First-principles data

1. rhombohedral AlCuLa2O6 (R32, #155): hybrid DFT (HSE06) conventional cell volume (hexagonal axes, Z = 6) 669.6 Å³
2. rhombohedral CoCu4Ni (R-3m, #166): DFT (PBEsol) unit cell volume (hexagonal axes, Z = 3) 237.1 Å³, volume per atom 13.17 Å³
3. PtNi3SiGe3 (Pm): DFT (PBE) unit cell volume (Z = 1) 113.6 Å³
4. orthorhombic B2KP2 (Pmc21, #26): DFT (r2SCAN) conventional cell volume (Z = 2) 203.6 Å³
5. Sc2AlN (P63/mmc): HSE12s volume of the unit cell 128.2 Å³, number of formula units Z 2, volume per atom 16.02 Å³
6. orthorhombic ZnGeN2 (Pna21): DFT (PBEsol) unit cell volume (16 atoms) 182.2 Å³, volume per atom 11.38 Å³
7. monoclinic O6SnZr2 (C2/m, #12): PBE0 unit cell volume (Z = 2) 206.1 Å³, volume per atom 11.45 Å³
8. tetragonal CoPd2Sc3 (P4/mmm, #123): hybrid DFT (HSE06) cell volume V 104.9 Å³, number of formula units Z 1
9. cubic F6LaV (Fm-3m, #225): r2SCAN+U unit cell volume (Z = 4) 624.3 Å³, volume per atom 19.51 Å³
10. tetragonal LuNpO4 (P4/mmm, #123): r2SCAN+U cell volume (Z = 1) 73.50 Å³
11. monoclinic La2NaO6Os (P21/c, #14): DFT (r2SCAN) volume of the conventional unit cell (Z = 2) 269.2 Å³
12. Zn2GeO4 (P4122): DFT (r2SCAN) volume of the unit cell 290.9 Å³, number of atoms in the cell 28, volume per atom 10.39 Å³
13. cubic BeO4Rb2Si (F-43m, #216): DFT (LDA) cell volume (Z = 4) 413.8 Å³
14. orthorhombic Ga3N5Sc2 (Imm2, #44): r2SCAN+SOC unit cell volume (20 atoms) 250.8 Å³
15. rock salt HfN: DFT (PBEsol) unit cell volume 91.56 Å³, number of atoms in the cell 8
16. MoPtNiAl3 (Amm2): DFT (r2SCAN) cell volume V (Z = 2) 165.7 Å³